Computed values

[r2SCAN meta-GGA] AlPO4 (aluminium phosphate) (P2_1) (remark: signs depend on the cell's orientation): purely electronic Pockels coefficient r61 = -0.20 pm/V, purely electronic Pockels coefficient r12 = -0.20 pm/V, purely electronic Pockels coefficient r52 = 0.08 pm/V, purely electronic Pockels coefficient r63 = 0.08 pm/V
[r2SCAN meta-GGA] yttrium iridium silicide YIr2Si4 (Pnma): orbital-resolved DOS at EF for Y 4d (eV⁻¹ per Y atom) = 0.22, orbital-resolved DOS at EF for Ir 5d (eV⁻¹ per Ir atom) = 0.14, orbital-resolved DOS at EF for Si 3p (eV⁻¹ per Si atom) = 0.14
[r2SCAN+U] Ag6MnF12 (R-3): μ_Ag = -0.23 Bohr magnetons, μ_Mn = 2.63 Bohr magnetons
[r2SCAN meta-GGA] Hf1 Nb3 O24 P6 (R3): mean Bader charge on hafnium atoms = 2.87 e, mean Bader charge on niobium atoms = 2.92 e, mean Bader charge on phosphorus atoms = 3.92 e, mean Bader charge on oxygen atoms = -1.47 e
[HSE06 hybrid DFT] HgCr2Se4 (mercury chromium selenide) (Fd-3m): calculated energy gap = 0.4 eV; vs measured: band gap = 0.84 eV (spinel, 300 K, optical measurements)
[r2SCAN meta-GGA] magnesium iron boride MgFe2B4 (Immm): distance between nearest boron atoms = 1.75 angstrom, first-neighbor distance r(Fe–B) = 2.11 angstrom, first-neighbor distance r(Mg–B) = 2.35 angstrom
[r2SCAN with HSE06 band edges] Si (silicon), P_Si defect, growth conditions giving the lowest defect formation energy (remark: further charges may be stable): defect formation energy of the +1 charge state for EF at the valence band edge = -0.31 eV, defect formation energy of the 0 charge state for EF at the valence band edge = 0.81 eV
[r2SCAN meta-GGA] scandium copper selenide Sc6CuSe2 (P-62m): mean Bader charge on scandium atoms = 1.09 e, mean Bader charge on copper atoms = -2.95 e, mean Bader charge on selenium atoms = -1.80 e